* InAlP2 (110)–TaRu interface: r2SCAN γ_int 0.48 J/m2